{"formula": "SrEr2Te4", "sg": "R-3m", "case": "start: r²SCAN", "xc": "GW (G₀W₀@r2SCAN)", "remark": "4f levels left out", "calculated bandgap [eV]": 2.15}
{"formula": "SrRhAl4", "sg": "Cmcm", "xc": "DFT (r2SCAN)", "calculated bandgap [eV]": 0.00}